Calculated properties

When Nb$_{4}$NiSe$_{8}$ [P6$_{3}$/mmc] is calculated with r²SCAN, the shear modulus is 49 GPa and the Young's modulus is 118 GPa.
When CoLaSi [P2$_{1}$/c] is calculated with r²SCAN, the shear modulus is 30.0 GPa, the Young's modulus is 79.6 GPa, the Poisson ratio is 0.33, the density is 6.38 g/cm³ and the hydrostatic bulk modulus is 74.0 GPa.
We ran r²SCAN on Cs2KTlF6 [Fm-3m] and found that its shear modulus is 16.0 GPa, its Young's modulus is 41.6 GPa, its Poisson ratio is 0.30, its density is 4.99 g/cm³, its hydrostatic bulk modulus is 35.4 GPa and its universal anisotropy index is 1.2.
We ran r²SCAN+rVV10 on Ca$_{3}$MgTe$_{4}$ [P4/mmm] and found that its shear modulus is 28.2 GPa, its Young's modulus is 69.5 GPa, its Poisson ratio is 0.23, its density is 4.44 g/cm³, its hydrostatic bulk modulus is 43.3 GPa and its universal anisotropy index is 0.40.
We ran r²SCAN+rVV10 on C$_{2}$H$_{8}$CdCl$_{2}$N$_{4}$S$_{2}$ [Pmn2$_{1}$] and found that its shear modulus is 9.5 GPa, its Young's modulus is 24.4 GPa, its Poisson ratio is 0.29, its density is 2.37 g/cm³, its hydrostatic bulk modulus is 16.9 GPa and its universal anisotropy index is 2.3.
When Hf$_{2}$Ni$_{3}$Rh$_{3}$ [Pmmm] is calculated with r²SCAN, the shear modulus is 107 GPa, the Young's modulus is 274 GPa, the Poisson ratio is 0.28, the density is 12.5 g/cm³, the hydrostatic bulk modulus is 212 GPa and the universal anisotropy index is 0.44.
When Ge$_{2}$IrLaNi [P4/nmm] is calculated with r²SCAN, the shear modulus is 77.8 GPa, the Young's modulus is 197 GPa, the Poisson ratio is 0.27, the density is 10.1 g/cm³, the hydrostatic bulk modulus is 141 GPa and the universal anisotropy index is 0.11.
We ran r²SCAN on K$_{3}$O$_{3}$Ru [P4$_{2}$/mnm] and found that its shear modulus is 14 GPa and its Young's modulus is 38 GPa.